Calculated properties

r2SCAN gives RuRh4Pt5 (P4/mmm) a unit-cell volume of 144.8 Å³ and a number of atoms in the cell of 10.
MACE-MPA-0 (machine-learned potential) predicts that Rh4Ni (I4/mmm) has a volume of the conventional unit cell of 136.3 Å³, a number of atoms in the cell of 10 and a volume per atom of 13.63 Å³.
r2SCAN gives CuZn3O3 (Cmc2_1) a unit cell volume (140 atoms) of 1651 Å³.
PET-OMAD-S (machine-learned potential) gives rock-salt YSb (Fm-3m) a conventional cell volume of 228.6 Å³ and a number of atoms in the cell of 8.
HSE06 gives LaAgAuGa2 (P4/nmm) a conventional cell volume (Z = 2) of 212.2 Å³.
r2SCAN+rVV10 gives La2ZnNiO6 (R-3) a unit cell volume (hexagonal axes) of 341.3 Å³ and a number of atoms in the cell of 30.
GAM gives PtAg4Sn (C2/m) a unit cell volume (Z = 2) of 227.0 Å³ and a volume per atom of 18.92 Å³.
SevenNet-l3i5 (machine-learned potential) predicts that MoW3O8 (Pm-3m) has a unit cell volume of 131.9 Å³, a number of formula units Z of 1 and a volume per atom of 10.99 Å³.
MACE-MPA-0 (machine-learned potential) predicts that Sr5TeSe4 (I4/mmm) has a cell volume of 652.4 Å³ and a number of formula units Z of 2.
r2SCAN gives Ba3Si2O7 (P63/mmc) a cell volume (Z = 2) of 398.2 Å³.
PET-OMAD-S+D3(BJ) (machine-learned potential) predicts that sulfur(IV) oxide (P4_2/mbc) has a volume of the conventional unit cell of 330.4 Å³ and a number of atoms in the cell of 24.
r2SCAN+rVV10 predicts that InNbTe3 (Pnma) has a cell volume (20 atoms) of 576.6 Å³ and a volume per atom of 28.83 Å³.
r2SCAN gives CrAlP (I4mm) a volume of the conventional unit cell (6 atoms) of 73.02 Å³.
r2SCAN gives Sr2AuCd3 (Imm2) a unit cell volume (12 atoms) of 342.3 Å³.
r2SCAN predicts that Ba2Sr4AlSiO9F (I-4) has a volume of the conventional unit cell (Z = 2) of 535.0 Å³.
r2SCAN gives molybdenum monocarbide (R3m) a unit cell volume (hexagonal axes) of 124.3 Å³ and a number of atoms in the cell of 12.
PBEsol gives Y3ScO6 (R3) a unit cell volume (hexagonal axes) of 405.0 Å³ and a number of atoms in the cell of 30.
r2SCAN gives ZnPtTeO6 (P4_2nm) a volume of the conventional unit cell of 197.8 Å³, a number of formula units Z of 2 and a volume per atom of 10.99 Å³.
MACE-MPA-0 (machine-learned potential) gives silicon carbide (P3m1) a unit cell volume (10 atoms) of 105.7 Å³.
PBEsol gives Ga5AlN4Sb2 (P3m1) a volume of the unit cell of 191.4 Å³ and a number of formula units Z of 1.
r2SCAN gives Ti2IrSi (Fm-3m) a volume of the conventional unit cell (Z = 4) of 239.7 Å³.
rev-vdW-DF2 predicts that Bi3(TeO6)(BO3) (P6_3) has a conventional cell volume (Z = 2) of 395.1 Å³.
PET-OMat-S (machine-learned potential) predicts that ordered NiPdSi1.5Ge0.5 (Pm) has a unit cell volume (8 atoms) of 112.4 Å³ and a volume per atom of 14.05 Å³.
r2SCAN+D4 gives CsRbAgCl7 (I-4m2) a volume of the conventional unit cell (Z = 2) of 599.4 Å³.
r2SCAN gives ordered GaTa0.5Nb1.5O6 (Cm) a cell volume V of 401.4 Å³ and a number of atoms in the cell of 36.
SevenNet-l3i5 (machine-learned potential) gives Sc3AlO (Pmmm) (remark: doubtful: it relaxed to a cell whose proportions differ from the given one's by over 8%) a cell volume (Z = 1) of 86.50 Å³.
PBE gives CaIr2B2 (I4/mmm) a conventional cell volume (10 atoms) of 150.6 Å³.
PBEsol predicts that Pd4ZnAg2 (Immm) has a unit cell volume (Z = 2) of 208.9 Å³.
r2SCAN gives Gd4PtCd (F-43m) a volume of the unit cell of 2641 Å³, a number of formula units Z of 16 and a volume per atom of 27.51 Å³.
PET-OMat-S (machine-learned potential) gives TiTa (Pmmn) a unit-cell volume (8 atoms) of 142.1 Å³ and a volume per atom of 17.76 Å³.
PBEsol gives Ag2SbAlTe4 (C2) (remark: doubtful: it relaxed to a cell whose proportions differ from the given one's by over 8%) a volume of the unit cell of 526.0 Å³ and a number of formula units Z of 2.
r2SCAN gives Ag4Cd2Al3 (P63/mmc) a cell volume of 313.6 Å³, a number of atoms in the cell of 18 and a volume per atom of 17.42 Å³.